First-principles data

- orthorhombic Pd$_3$B (001) grown on hexagonal WB$_2$ (0001): r²SCAN+rVV10 work of separation 4.28 J/m², shortest distance across 2.16 Å, contact potential 0.109 eV
- Rh$_3$S$_8$ [R$\bar{3}$]: r2SCAN shear modulus 64 GPa, Young's modulus 161 GPa
- Li2CaSiO4 [I-42m]: r2SCAN largest shear thickness coupling k2 13.7 %, largest clamped film e31f 1.41 C/m², largest harvesting figure 18.8 GPa
- C$_{15}$H$_8$Br$_2$N$_2$ [P$\bar{1}$]: r²SCAN+rVV10 computed band gap 2.48 eV
- Ga2Al4As3Sb3 [P3m1]: HSE06 computed smallest direct gap 0.610 eV, hole mass (harmonic mean over directions) 0.233 m_e
- HfTiSnO$_6$ [P4$_2$nm]: r2SCAN rms displacement at 298 K (Hf, c) 0.055 Å, rms displacement at 298 K (Hf, perpendicular to c) 0.067 Å, rms displacement at 298 K (Ti, c) 0.058 Å, rms displacement at 298 K (Ti, perpendicular to c) 0.070 Å, rms displacement at 298 K (Sn, c) 0.051 Å, rms displacement at 298 K (Sn, perpendicular to c) 0.059 Å
- CdZn$_2$Te$_3$ [Cc], indium substituting for cadmium (In$_\text{Cd}$), in the growth that favours it most: r²SCAN+rVV10 with HSE06 band edges formation energy with Fermi level at valence band top (charge +1) -0.71 eV, formation energy with Fermi level at valence band top (charge -1) 2.82 eV
- Fm-3m Cs2PbCl6(100) on C2/c GdNbO4(010): r²SCAN+rVV10 with HSE06 band edges (remark: 4f levels left out) valence offset (film less substrate) 0.349 eV, conduction offset (film less substrate) -2.42 eV